DFT results

C2H3KN10O3 [P2_1/c, no. 14] by r²SCAN+rVV10 => theoretical Eg^dir 3.49 eV
KMg3AlSi3O10(OH)2 [P1, no. 1] by HSE06 hybrid DFT => theoretical Eg^dir 6.13 eV, theoretical energy gap including spin-orbit interaction 6.12 eV